Simulation summary

crystal & method & remark & result \\
\hline
P6$_{3}$mc GaN(11-20) with an I4/mmm Cs$_{2}$HgO$_{2}$(110) overlayer & r²SCAN+rVV10 & - & ideal work of separation 0.829 J/m^2; minimum atom–atom distance between film and substrate 1.88 Å; interface dipole potential -2.28 eV \\
Nb(110)–NiSi$_{2}$(110) interface & r²SCAN+rVV10 & this method failed its lab check & ideal work of separation 4.07 J/m^2; effective work of adhesion min(W$_{sep}$, 2γ_metal) 4.07 J/m^2; equilibrium contact angle 50 deg \\
Bi(0001)–polar orthorhombic hafnia-structured ZrO$_{2}$(100) interface & r²SCAN+rVV10 & this method failed a lab check: a work of adhesion's change between two substrates & ideal work of separation 0.40 J/m^2; effective work of adhesion min(W$_{sep}$, 2γ_metal) 0.40 J/m^2; equilibrium contact angle 74 deg \\
F-43m AlAs(110) with a P-4m2 CdZnTe$_{2}$(100) [zincblende (110)] overlayer & r²SCAN+rVV10 & - & ideal work of separation 0.52 J/m^2; minimum atom–atom distance between film and substrate 2.44 Å; interface dipole potential 0.08 eV \\
P-4m2 InGaP$_{2}$(001) [zincblende (100)] with an I4$_{1}$/amd In$_{2}$S$_{3}$(001) overlayer & r²SCAN+rVV10 & - & ideal work of separation 1.53 J/m^2; minimum atom–atom distance between film and substrate 2.45 Å; interface dipole potential 1.51 eV \\
bilayer Ga$_{2}$SeS & r²SCAN+rVV10 & this method failed a lab check: work of separation & W$_{sep}$ 0.245 J/m^2 \\
P4$_{2}$/mnm MgF$_{2}$(100) with a Fm-3m CdO(100) overlayer & r²SCAN+rVV10 & - & ideal work of separation 0.39 J/m^2; minimum atom–atom distance between film and substrate 2.15 Å; interface dipole potential -1.60 eV \\
Os(0001)–N-terminated Ta$_{2}$N(11−21) interface & r²SCAN+rVV10 & - & ideal work of separation 3.47 J/m^2; effective work of adhesion min(W$_{sep}$, 2γ_metal) 3.47 J/m^2; equilibrium contact angle 92.7 deg; equilibrium interfacial distance d$_{0}$ 1.62 Å \\
I4/mcm RbN$_{3}$(112) with a R-3m CuAlO$_{2}$(01-12) overlayer & r²SCAN+rVV10 & - & ideal work of separation 0.79 J/m^2; minimum atom–atom distance between film and substrate 2.10 Å; interface dipole potential 2.41 eV \\
Pm-3m Ca$_{3}$SnO(110) with a Pnma Ca$_{3}$SiO(100) overlayer & r²SCAN+rVV10 & - & ideal work of separation 2.10 J/m^2; minimum atom–atom distance between film and substrate 2.38 Å; interface dipole potential -0.21 eV \\
P6$_{3}$/mmc Co(0001) with a Pmmn TaNi$_{3}$(001) overlayer & r²SCAN+rVV10 & - & ideal work of separation 4.66 J/m^2; minimum atom–atom distance between film and substrate 2.38 Å; Φ(TaNi$_{3}$) − Φ(Co) -0.09 eV \\
Fm-3m NaBr(110) with a Pnma GdGaO$_{3}$(100) overlayer & r²SCAN+rVV10 & - & ideal work of separation 0.645 J/m^2; minimum atom–atom distance between film and substrate 2.39 Å; interface dipole potential -0.319 eV \\
P31c Si$_{3}$N$_{4}$(10-10) with a Fm-3m CaF$_{2}$(110) overlayer & r²SCAN+rVV10 & - & ideal work of separation 1.74 J/m^2; minimum atom–atom distance between film and substrate 1.62 Å; interface dipole potential -1.29 eV \\
R-3m GeSb2Te4(0001) on Immm CsO(010) & r²SCAN+rVV10 & - & ideal work of separation 0.391 J/m^2; minimum atom–atom distance between film and substrate 3.55 Å; interface dipole potential 1.83 eV \\
Pm-3m CsHgF$_{3}$(100) with a R-3m MgCN$_{2}$(01-12) overlayer & r²SCAN+rVV10 & - & ideal work of separation 1.14 J/m^2; minimum atom–atom distance between film and substrate 1.98 Å; interface dipole potential 1.16 eV \\
Pmn2$_{1}$ AgCd$_{2}$GaS$_{4}$(110) with an I4/mmm BaO$_{2}$(110) overlayer & r²SCAN+rVV10 & - & ideal work of separation 0.521 J/m^2; minimum atom–atom distance between film and substrate 2.24 Å; interface dipole potential -2.05 eV \\
F-43m GaSb(100) on Fd-3m Ge(100) & r²SCAN+rVV10 & - & ideal work of separation 1.30 J/m^2; minimum atom–atom distance between film and substrate 2.43 Å; interface dipole potential -0.235 eV \\
I-42d MgSiAs2(101) on R-3m CuFeO2(01-12) & r²SCAN+rVV10 & - & ideal work of separation 1.12 J/m^2; minimum atom–atom distance between film and substrate 1.94 Å; interface dipole potential -0.31 eV \\
Cu(111)–baddeleyite-structured HfO$_{2}$(001) interface & r²SCAN+rVV10 & this method failed a lab check: a work of adhesion's change between two substrates & ideal work of separation 1.06 J/m^2; effective work of adhesion min(W$_{sep}$, 2γ_metal) 1.06 J/m^2; equilibrium contact angle 115 deg \\
C2/c LuNbO$_{4}$(010) with a P2$_{1}$/c Bi$_{2}$O$_{3}$(010) overlayer & r²SCAN+rVV10 & - & ideal work of separation 0.44 J/m^2; minimum atom–atom distance between film and substrate 2.20 Å; interface dipole potential -0.64 eV \\
I23 Bi$_{12}$SiO$_{20}$(100) with a Fm-3m Rb$_{2}$SnCl$_{6}$(100) overlayer & r²SCAN+rVV10 & - & ideal work of separation 0.33 J/m^2; minimum atom–atom distance between film and substrate 2.81 Å; interface dipole potential -0.29 eV \\
P-31m Ta$_{2}$N(11-2-1) with an Im-3m Na(110) overlayer & r²SCAN+rVV10 & - & ideal work of separation 1.12 J/m^2; minimum atom–atom distance between film and substrate 2.53 Å; Φ(Na) − Φ(Ta$_{2}$N) -1.45 eV \\
P4/mmm TaRu(111) with a Fd-3m YRh$_{2}$(100) overlayer & r²SCAN+rVV10 & - & ideal work of separation 4.50 J/m^2; minimum atom–atom distance between film and substrate 2.43 Å; Φ(YRh$_{2}$) − Φ(TaRu) 0.99 eV \\
Fm-3m PrN(100) on I-42d CuBS2(101) & r²SCAN+rVV10 & - & ideal work of separation 1.33 J/m^2; minimum atom–atom distance between film and substrate 1.92 Å; interface dipole potential -1.47 eV \\
Pbam Ca2SnO4(010) on P-62m SrP(10-10) & r²SCAN+rVV10 & - & ideal work of separation 1.47 J/m^2; minimum atom–atom distance between film and substrate 2.28 Å; interface dipole potential 1.61 eV \\
Fm-3m BaSe(100) with a Pnma TlF$_{3}$(010) overlayer & r²SCAN+rVV10 & - & ideal work of separation 1.30 J/m^2; minimum atom–atom distance between film and substrate 2.59 Å \\
C2/c BiVO4(010) on Ibam Ba2ZnSb2(010) & r²SCAN+rVV10 & - & ideal work of separation 1.01 J/m^2; minimum atom–atom distance between film and substrate 2.65 Å; interface dipole potential 2.15 eV \\
Os(0001)–MgF$_{2}$(110) interface & r²SCAN+rVV10 & this method failed a lab check: a work of adhesion's change between two substrates & ideal work of separation 0.68 J/m^2; effective work of adhesion min(W$_{sep}$, 2γ_metal) 0.68 J/m^2; equilibrium contact angle 144 deg \\
Ag(111) on Pd2Si(11−21) (Fe2P structure) & r²SCAN+rVV10 & - & ideal work of separation 2.31 J/m^2; effective work of adhesion min(W$_{sep}$, 2γ_metal) 2.31 J/m^2; equilibrium contact angle 30 deg; equilibrium interfacial distance d$_{0}$ 2.05 Å \\
P2/c GdTaO$_{4}$(010) with a Pnma YF$_{3}$(101) overlayer & r²SCAN+rVV10 & - & ideal work of separation 1.03 J/m^2; minimum atom–atom distance between film and substrate 2.22 Å; interface dipole potential 0.339 eV \\
Pnma SrHfO$_{3}$(010) with an Im-3m K(100) overlayer & r²SCAN+rVV10 & this method failed a lab check: work of separation & ideal work of separation 0.504 J/m^2 \\
P6$_{3}$/mmc WSe$_{2}$(0001) with a Fm-3m PbF$_{2}$(111) overlayer & r²SCAN+rVV10 & - & ideal work of separation 0.30 J/m^2; minimum atom–atom distance between film and substrate 3.24 Å; interface dipole potential 0.08 eV \\